SrBi₂O(BO₃)₂ (space group P6₃/m, hexagonal) was studied in r2SCAN+rVV10 shifted to the HSE06 gap, where its refractive index at 589 nm (across c) equals 2.22 and its refractive index at 589 nm (along c) equals 2.13.

Within r2SCAN+rVV10 shifted to the HSE06 gap, C₁₁H₂₀Cl₃NO₃ (space group P2₁, monoclinic) is found to have a refractive index at 589 nm (along c) of 1.60, a refractive index at 589 nm (along b) of 1.61 and a refractive index at 589 nm (perpendicular to the bc plane) of 1.64.

Within r2SCAN shifted to the HSE06 gap, NaAg(CN)₂ (space group C2/c, monoclinic) is found to have a refractive index at 589 nm (at 6° from a) of 1.76, a refractive index at 589 nm (along b) of 1.77 and a refractive index at 589 nm (nearly perpendicular to the ab plane) of 1.95.

K3IrF7 (space group Cm) was studied in r2SCAN shifted to the HSE06 gap, where its refractive index at 589 nm (at 25° from c) equals 1.51, its refractive index at 589 nm (at 44° from a) equals 1.55 and its refractive index at 589 nm (along b) equals 1.56.

Within r2SCAN+rVV10 shifted to the HSE06 gap, C₁₀H₁₀Br₆N₂O₂U (space group P1̄, triclinic) is found to have a refractive index at 589 nm (at 26° from a) of 1.69, a refractive index at 589 nm (at 47° from b) of 1.85 and a refractive index at 589 nm (at 43° from b) of 2.00.

Fr₂PoBr₂Cl₄ (space group I4/mmm, tetragonal) was studied in r2SCAN+rVV10 shifted to the HSE06 gap, where its refractive index at 589 nm (across c) equals 2.03 and its refractive index at 589 nm (along c) equals 2.19.

the rubidium sodium gallium iodide RbNa₂GaI₄ (space group P2/m, monoclinic) was studied in r2SCAN+rVV10 shifted to the HSE06 gap, where its refractive index at 589 nm (at 7° from a) equals 2.06, its refractive index at 589 nm (along b) equals 2.07 and its refractive index at 589 nm (nearly perpendicular to the ab plane) equals 2.12.

Within r2SCAN shifted to the HSE06 gap, the barium bismuth molybdenum oxide BaBi₂Mo₄O₁₆ (space group C2/c, monoclinic) is found to have a refractive index at 589 nm (along b) of 2.27, a refractive index at 589 nm (at 24° from c) of 2.28 and a refractive index at 589 nm (at 26° from a) of 2.32.

Within r2SCAN shifted to the HSE06 gap, the gadolinium tantalum oxide GdTa₄O₁₂ (space group Pm, monoclinic) is found to have a refractive index at 589 nm (nearly perpendicular to the ab plane) of 1.87, a refractive index at 589 nm (at 7° from a) of 2.22 and a refractive index at 589 nm (along b) of 2.63.

the bismuth manganese telluride Bi₂MnTe₄ (space group R3̄m, rhombohedral) was studied in r2SCAN+rVV10 shifted to the HSE06 gap, where its refractive index at 589 nm (across c) equals 6.12 and its refractive index at 589 nm (along c) equals 6.82.

Within r2SCAN+U shifted to the HSE06 gap, NiSc2B4O10 (space group P21/c) is found to have a refractive index at 589 nm (along b) of 1.88, a refractive index at 589 nm (at 28° from a) of 1.90 and a refractive index at 589 nm (at 29° from c) of 1.93.

the thallium protactinium selenide Tl₂Pa₂Se₅ (space group Cmce, orthorhombic) was studied in r2SCAN+rVV10 shifted to the HSE06 gap, where its refractive index at 589 nm (along a) equals 3.14, its refractive index at 589 nm (along b) equals 3.12 and its refractive index at 589 nm (along c) equals 3.09.

TlVO2F2 (space group P21/m) was studied in r2SCAN shifted to the HSE06 gap, where its refractive index at 589 nm (at 32° from a) equals 1.92, its refractive index at 589 nm (at 48° from c) equals 2.13 and its refractive index at 589 nm (along b) equals 2.39.

Within r2SCAN+rVV10 shifted to the HSE06 gap, Mg₂I₃Br (space group C2/m, monoclinic) is found to have a refractive index at 589 nm (perpendicular to the bc plane) of 2.02, a refractive index at 589 nm (along c) of 2.06 and a refractive index at 589 nm (along b) of 2.06.

the magnesium zinc nickel fluoride MgZnNiF₆ (space group P3̄1c, trigonal) was studied in r2SCAN+U shifted to the HSE06 gap, where its refractive index at 589 nm (across c) equals 1.51 and its refractive index at 589 nm (along c) equals 1.49.

Within r2SCAN shifted to the HSE06 gap with spin–orbit coupling, Bi₂Te₂BrCl (space group P3m1, trigonal) is found to have a refractive index at 589 nm (across c) of 3.72 and a refractive index at 589 nm (along c) of 3.34.

Within r2SCAN+rVV10 shifted to the HSE06 gap, the rubidium erbium scandium selenide Rb₃ErSc₂Se₆ (space group C2/m, monoclinic) is found to have a refractive index at 589 nm (perpendicular to the ab plane) of 2.39, a refractive index at 589 nm (along b) of 2.59 and a refractive index at 589 nm (along a) of 2.59.

LiNiPtO4 (space group Imma) was studied in r2SCAN+U shifted to the HSE06 gap, where its refractive index at 589 nm (along a) equals 3.61, its refractive index at 589 nm (along b) equals 3.64 and its refractive index at 589 nm (along c) equals 2.80.

Within r2SCAN+rVV10 shifted to the HSE06 gap, the Ba-Bi compound Ba₃Bi₂ (space group R3̄c, rhombohedral) is found to have a refractive index at 589 nm (across c) of 3.67 and a refractive index at 589 nm (along c) of 3.58.

the barium technetium oxide Ba₂TcO₄ (space group I4/mmm, tetragonal) was studied in r2SCAN shifted to the HSE06 gap, where its refractive index at 589 nm (across c) equals 2.47 and its refractive index at 589 nm (along c) equals 2.24.

the yttrium iron fluoride YFeF₆ (space group C2/m, monoclinic) was studied in r2SCAN+U+rVV10 shifted to the HSE06 gap, where its refractive index at 589 nm (along b) equals 1.51, its refractive index at 589 nm (at 34° from c) equals 1.56 and its refractive index at 589 nm (at 46° from a) equals 1.60.

Within r2SCAN shifted to the HSE06 gap, NdGdCu₂O₂S₂ (space group P4mm, tetragonal) is found to have a refractive index at 589 nm (across c) of 2.69 and a refractive index at 589 nm (along c) of 2.55.

La₆Al₂SiSe₁₄ (space group P3, trigonal) was studied in r2SCAN+rVV10 shifted to the HSE06 gap, where its refractive index at 589 nm (across c) equals 2.91 and its refractive index at 589 nm (along c) equals 2.86.

C11H14O4 (space group P21) was studied in r2SCAN+rVV10 shifted to the HSE06 gap, where its refractive index at 589 nm (at 48° from c) equals 1.69, its refractive index at 589 nm (along b) equals 1.69 and its refractive index at 589 nm (at 39° from a) equals 1.78.